DFT results

| Formula | Symmetry | Method | Remark | Result |
|---|---|---|---|---|
| orthorhombic BaP2Se2W2 | No. 25 | r2SCAN+rVV10 | - | unit cell volume 315.4 Å³; number of formula units Z 2 |
| tetragonal ClLiO4 | No. 121 | HSE06 | doubtful: it relaxed to a cell whose proportions differ from the given one's by over 8% | unit cell volume (Z = 2) 151.2 Å³ |
| Nb4GaC3 | P63/mmc | r2SCAN | - | unit cell volume 206.1 Å³; number of formula units Z 2 |
| CuCd2Zn3O6 | R3 | PET-OMat-S (machine-learned potential) | - | unit cell volume (hexagonal axes) 493.0 Å³; number of formula units Z 3 |